When amorphous 62.5In2O3–33.3HfO2–4.2Ga2O3 (mol%) is calculated with r2SCAN+rVV10 (remark: a learned potential made the glass), the optical dielectric constant is 4.37 and the static dielectric constant (electronic + ionic) is 17.5. We ran r2SCAN meta-GGA on Ni6CaB4 [P-3m1] and found that its hyperbolic bandwidth is 0.00 eV and its average interband ε₂ between 800 and 2500 nm is 29. We ran r2SCAN meta-GGA on WBaO4 [Cmcm] and found that its average net Bader charge per Ba atom is 1.66 e, its average net Bader charge per W atom is 3.11 e and its average net Bader charge per O atom is -1.19 e. We ran r2SCAN meta-GGA on Al4PtPd3Y2 [P-4m2] and found that its formation energy from the elements is -1.0 eV/atom. We ran r2SCAN meta-GGA on TaZn2N3 [Cmc2_1] and found that its √⟨u_a²⟩ of N at 298 K is 0.075 Å, its rms vibrational amplitude of N in the b direction at 298 K is 0.075 Å and its N c-axis RMS displacement at 298 K is 0.080 Å. When the point defect Y_Ta in M-type TaYO4 (under the most favorable growth conditions for the defect) is calculated with r2SCAN with HSE06 band edges (remark: further charges may be stable), the charge-state 0 formation energy (EF at the VB maximum) is 4.11 eV, the charge-state -1 formation energy (EF at the VB maximum) is 4.35 eV and the charge-state -2 formation energy (EF at the VB maximum) is 5.95 eV. When the point defect F_O in Hg2AsO4F [C2/c] (at (0.09, 0.06, 0.14), Wyckoff 8f) is calculated with HSE06 hybrid DFT, the charge-state transition level (1+/0) referenced to the VBM is 2.18 eV and the charge-state transition level (1+/0) under the CBM is 0.03 eV. When La3AgSnSe7 [P63] is calculated with r2SCAN+rVV10 and r2SCAN, the most intense Raman peak is 197 cm⁻¹, the percentage share of the strongest Raman line in the spectrum's area is 34, the scattering efficiency of the strongest Raman-active phonon is 3800 ×10⁻⁹ per cm per sr, the total Raman scattering efficiency is 11000 ×10⁻⁹ per cm per sr and the mean optical dielectric constant is 8.12. We ran r2SCAN meta-GGA on Pb3Fe on amorphous HfO2 (remark: a learned potential made the glass; this method failed a lab check: effective work function on HfO₂) and found that its WF_eff is 4.191 eV. We ran HSE06 hybrid DFT on Bi2Rb3As5 [P4_1] and found that its calculated Eg (direct) is 1.67 eV. We ran r2SCAN meta-GGA on Cu3Na4KCl12 [Im-3] and found that its copper 3d density of states at the Fermi energy per eV per copper atom is 1.31 and its chlorine 3p density of states at the Fermi energy per eV per chlorine atom is 0.87. When Ba2Ru2Ga5 [P4/mmm] is calculated with r2SCAN meta-GGA, the calculated bandgap energy is 0.0 eV. We ran r2SCAN+rVV10 shifted to the HSE06 gap on RbCdCl2F [P4/mmm] and found that its direct optical absorption onset E_onset at 1 μm⁻¹ is 4.92 eV, its calculated absorption onset energy minus bandgap is 0.99 eV, its direct optical absorption onset E_onset at 10 μm⁻¹ is 6.02 eV, its direct absorption coefficient at 589 nm is 0.00 per μm and its maximum theoretical PV efficiency for a 0.5-micrometer-thick absorber (direct absorption only) is 0.0 %. We ran r2SCAN+U on SnCrAsO6 [P4_2nm] (T = 300 K) and found that its frequency at 50% cumulative lattice thermal conductivity is 89 cm⁻¹ and its frequency at 90% cumulative lattice thermal conductivity is 201 cm⁻¹. We ran SevenNet-l3i5 (machine-learned potential) on Al3In2As4Sb [R3m] and found that its lowest Γ-point phonon frequency excluding acoustic modes (imaginary reported as negative) is 33.63 cm⁻¹. When holes in Ba2BiScO5 [Cmc21] is calculated with r2SCAN + SOC (remark: The holes are so heavy that they may hop rather than move in bands, which the calculation assumes), the Seebeck coefficient at 300 K and a carrier concentration of 1e+18 cm⁻³ is 776 μV K⁻¹, the Seebeck coefficient at 300 K and a carrier concentration of 1e+19 cm⁻³ is 577 μV K⁻¹, the Seebeck coefficient at 300 K and a carrier concentration of 1e+20 cm⁻³ is 380 μV K⁻¹ and the Seebeck coefficient at 300 K and a carrier concentration of 1e+21 cm⁻³ is 188 μV K⁻¹. When Sn5Pt3Ge(1 0 5) surface [I-4m2] is calculated with r2SCAN meta-GGA, the surface energy γ is 0.7 J/m². When Tb2SrS4 [Pnma] is calculated with r2SCAN meta-GGA, the √⟨u_a²⟩ of S at 298 K is 0.099 Å, the rms vibrational amplitude of S in the b direction at 298 K is 0.086 Å and the S c-axis RMS displacement at 298 K is 0.093 Å. We ran PET-OMAD-S (machine-learned potential) on ZrNbW4 [F-43m] and found that its lowest Γ-point phonon frequency excluding acoustic modes (imaginary reported as negative) is 129.9 cm⁻¹. We ran r2SCAN meta-GGA on AlY2Ge3(1 0 1) surface [Pnma] (terminated by Y over Al and Ge) and found that its Y surface-atom displacement along the outward normal, referenced to the slab center is -0.17 Å. When AgBaSF(1 0 1) surface [P4/nmm] (terminated by S over AgF) is calculated with r2SCAN meta-GGA, the S surface-atom displacement along the outward normal, referenced to the slab center is -0.15 Å. When Zr3O [P6322] (+3% biaxial strain in the (11-20) plane) is calculated with PET-MAD-S 1.6 (machine-learned potential), the ΔE vs. the undeformed cell is 19.94 meV atom⁻¹ and the ⟨σ∥⟩ (tension positive) is 5.422 GPa. We ran r2SCAN+rVV10 on C4H12Cl9NW3 [P-3m1] and found that its hull distance is 74 meV atom⁻¹, its cohesive energy per atom is 4.04 eV/atom, its crystal density is 3.77 g/cm3 and its formation energy per atom including spin-orbit coupling is -0.566 eV/atom. We ran r2SCAN meta-GGA on Tl2P2S6 [Immm] and found that its CBM effective mass is 1.10 m_e. We ran PET-OMat-S (machine-learned potential) on the point defect V_Y[0] (site 2 of 3) in InSc2Y3N6 [P4mm] (48-atom supercell, elemental reference states) and found that its E_f is 8.0 eV. When Fe2CsAs2 [I4/mmm] is calculated with r2SCAN meta-GGA, the Vzz(As) is 3.63 ×10²¹ V/m², the (Vxx − Vyy)/Vzz at the As site is 0.54, the magnitude of the As quadrupole coupling constant is 27.3 MHz and the highest ν_NQR(As) is 14.3 MHz. We ran r2SCAN meta-GGA on Pd2Mg [Pnma] and found that its rms atomic displacement of magnesium per Cartesian direction at 0 K is 0.056 Å and its rms atomic displacement of palladium per Cartesian direction at 0 K is 0.038 Å. Measurements on WCsCl6 (C2/c) find a density of 3.82 g/cm³ (single crystal). When WCsCl6 [C2/c] is calculated with r2SCAN+U+rVV10, the hull distance is 0.0 meV atom⁻¹ and the crystal density is 3.95 g/cm3. When C6H3N2SBr [P-1] is calculated with r2SCAN+rVV10, the average net Bader charge per C atom is 0.17 e, the average net Bader charge per H atom is 0.09 e, the average net Bader charge per N atom is -1.34 e, the average net Bader charge per S atom is 1.49 e and the average net Bader charge per Br atom is -0.06 e. We ran r2SCAN meta-GGA on Ca3Ru2O7 [Cmc21] and found that its mass of O2 liberated in step 1 per unit mass of starting material is 14.7 %. We ran DFT (PBEsol) on Y2SeSF2 [P2/m] (1 + 1 superlattice) (remark: doubtful) and found that its orientationally averaged effective hole mass (harmonic average) is 0.950 m_e. When AgRbSe4 [P2_12_12_1] is calculated with r2SCAN+rVV10, the hull distance is 0.0 meV atom⁻¹, the cohesive energy per atom is 2.92 eV/atom and the crystal density is 4.99 g/cm3.